DFT results

CsKHgO2 in I4mm was studied in r²SCAN shifted to the HSE06 gap, where its refractive index at 589 nm (across c) equals 1.72 and its refractive index at 589 nm (along c) equals 2.09.

BaCo₂Sn₂O₇ in C2/m was studied in r²SCAN+U shifted to the HSE06 gap, where its refractive index at 589 nm (nearly perpendicular to the ab plane) equals 2.08, its refractive index at 589 nm (at 5° from a) equals 2.09 and its refractive index at 589 nm (along b) equals 2.10.

Y₂RuO₆ in P2₁/c was studied in r²SCAN shifted to the HSE06 gap, where its refractive index at 589 nm (at 20° from a) equals 2.74, its refractive index at 589 nm (along b) equals 3.07 and its refractive index at 589 nm (at 52° from c) equals 3.08.

Within r²SCAN+rVV10 shifted to the HSE06 gap, Fr₃NaCl₄ in Amm2 is found to have a refractive index at 589 nm (along a) of 1.65, a refractive index at 589 nm (along b) of 1.65 and a refractive index at 589 nm (along c) of 1.66.

Within r²SCAN shifted to the HSE06 gap, BaWTeO₅F₂ in P2₁/c is found to have a refractive index at 589 nm (at 6° from a) of 1.91, a refractive index at 589 nm (along b) of 2.01 and a refractive index at 589 nm (nearly perpendicular to the ab plane) of 2.05.

CaUSi2O7 in C2 was studied in r²SCAN+U shifted to the HSE06 gap, where its refractive index at 589 nm (at 12° from c) equals 1.73, its refractive index at 589 nm (at 24° from a) equals 1.77 and its refractive index at 589 nm (along b) equals 1.78.

Within r²SCAN shifted to the HSE06 gap, olivine-type NaSmGeO₄ is found to have a refractive index at 589 nm (along a) of 1.77, a refractive index at 589 nm (along b) of 1.74 and a refractive index at 589 nm (along c) of 1.75.

OsOCl₂ in Immm was studied in r²SCAN+rVV10 shifted to the HSE06 gap, where its refractive index at 589 nm (along a) equals 2.43, its refractive index at 589 nm (along b) equals 6.55 and its refractive index at 589 nm (along c) equals 2.20.

Within r²SCAN+rVV10 shifted to the HSE06 gap, K₂CaMgAs₂ in P4̄m2 is found to have a refractive index at 589 nm (across c) of 2.91 and a refractive index at 589 nm (along c) of 2.77.

MgFe₂Cl₈ in C2/m was studied in r²SCAN+U+rVV10 shifted to the HSE06 gap, where its refractive index at 589 nm (along b) equals 1.81, its refractive index at 589 nm (at 3° from c) equals 1.90 and its refractive index at 589 nm (nearly perpendicular to the bc plane) equals 1.99.

NH₄Fe(HCO₂)Cl₂ in C2/c was studied in r²SCAN+U+rVV10 shifted to the HSE06 gap, where its refractive index at 589 nm (nearly perpendicular to the bc plane) equals 1.66, its refractive index at 589 nm (along b) equals 1.67 and its refractive index at 589 nm (at 6° from c) equals 1.80.

Within r²SCAN+U shifted to the HSE06 gap, BaMo2O2(P2O7)2 in P21/c is found to have a refractive index at 589 nm (at 9° from a) of 1.80, a refractive index at 589 nm (along b) of 1.80 and a refractive index at 589 nm (nearly perpendicular to the ab plane) of 1.92.

Rb₃LiTc₂O₈ in P3̄m1 was studied in r²SCAN shifted to the HSE06 gap, where its refractive index at 589 nm (across c) equals 1.25 and its refractive index at 589 nm (along c) equals 1.75.

Within r²SCAN shifted to the HSE06 gap, RbKCdPb in Ama2 is found to have a refractive index at 589 nm (along a) of 3.74, a refractive index at 589 nm (along b) of 3.48 and a refractive index at 589 nm (along c) of 2.16.

Within r²SCAN shifted to the HSE06 gap, trizinc tellurate in C2/c is found to have a refractive index at 589 nm (perpendicular to the bc plane) of 1.93, a refractive index at 589 nm (along b) of 1.95 and a refractive index at 589 nm (along c) of 1.96.

Within r²SCAN+rVV10 shifted to the HSE06 gap, LuBiSe3 in R3m is found to have a refractive index at 589 nm (across c) of 4.11 and a refractive index at 589 nm (along c) of 3.67.

Within r²SCAN shifted to the HSE06 gap, GeSe in R3m is found to have a refractive index at 589 nm (across c) of 5.27 and a refractive index at 589 nm (along c) of 4.20. In experiments on GeSe (Pnma), the refractive index is 4.25 (at 589 nm).

Within r²SCAN+rVV10 shifted to the HSE06 gap, Ti(HPO₄)₂·H₂O in P2₁/c is found to have a refractive index at 589 nm (perpendicular to the ab plane) of 1.74, a refractive index at 589 nm (along a) of 1.79 and a refractive index at 589 nm (along b) of 1.80.

Cu3(PO4)2·H2O in C2/c was studied in r²SCAN shifted to the HSE06 gap, where its refractive index at 589 nm (nearly perpendicular to the ab plane) equals 1.75, its refractive index at 589 nm (at 8° from a) equals 1.85 and its refractive index at 589 nm (along b) equals 1.89.

Within r²SCAN+U+rVV10 shifted to the HSE06 gap, TlVCl₄ in I4₁/amd is found to have a refractive index at 589 nm (across c) of 1.81 and a refractive index at 589 nm (along c) of 1.86.

Within r²SCAN+U shifted to the HSE06 gap, VAs3O9 in Cc is found to have a refractive index at 589 nm (along b) of 1.79, a refractive index at 589 nm (nearly perpendicular to the ab plane) of 1.81 and a refractive index at 589 nm (at 3° from a) of 1.83.

CoGaIO6 in P-31c was studied in r²SCAN shifted to the HSE06 gap, where its refractive index at 589 nm (across c) equals 2.05 and its refractive index at 589 nm (along c) equals 2.00.

Within r²SCAN shifted to the HSE06 gap, Ca₂OTe in P4/nmm is found to have a refractive index at 589 nm (across c) of 2.41 and a refractive index at 589 nm (along c) of 2.29.

Within r²SCAN shifted to the HSE06 gap, Na₂SrOsO₅ in Immm is found to have a refractive index at 589 nm (along a) of 3.65, a refractive index at 589 nm (along b) of 2.57 and a refractive index at 589 nm (along c) of 2.24.

Within r²SCAN shifted to the HSE06 gap, ZnGe₂F₆ in C2/c is found to have a refractive index at 589 nm (at 14° from c) of 1.65, a refractive index at 589 nm (along b) of 1.68 and a refractive index at 589 nm (at 28° from a) of 1.72.

Within r²SCAN shifted to the HSE06 gap, NaPa₂UO₈ in F222 is found to have a refractive index at 589 nm (along a) of 2.25, a refractive index at 589 nm (along b) of 2.19 and a refractive index at 589 nm (along c) of 2.22.

Within r²SCAN shifted to the HSE06 gap, Na₂LiAlP₂ in Cmce is found to have a refractive index at 589 nm (along a) of 2.81, a refractive index at 589 nm (along b) of 2.71 and a refractive index at 589 nm (along c) of 2.76.

dirubidium tetrachlorochromate in Cmce was studied in r²SCAN+U+rVV10 shifted to the HSE06 gap, where its refractive index at 589 nm (along a) equals 1.68, its refractive index at 589 nm (along b) equals 1.98 and its refractive index at 589 nm (along c) equals 1.98.

perovskite GdTiO₃ was studied in r²SCAN+U shifted to the HSE06 gap, where its refractive index at 589 nm (along a) equals 2.68, its refractive index at 589 nm (along b) equals 2.41 and its refractive index at 589 nm (along c) equals 2.65.

Within r²SCAN shifted to the HSE06 gap, NaNbO2F2 in P21/c is found to have a refractive index at 589 nm (at 7° from a) of 1.76, a refractive index at 589 nm (along b) of 1.83 and a refractive index at 589 nm (nearly perpendicular to the ab plane) of 1.96.

Rb3EuV2O8 in P-3m1 was studied in r²SCAN shifted to the HSE06 gap, where its refractive index at 589 nm (across c) equals 1.79 and its refractive index at 589 nm (along c) equals 1.82.

Na2CrCl6 in P21/c was studied in r²SCAN+U shifted to the HSE06 gap, where its refractive index at 589 nm (nearly perpendicular to the ab plane) equals 0.90, its refractive index at 589 nm (along b) equals 1.10 and its refractive index at 589 nm (at 8° from a) equals 1.40.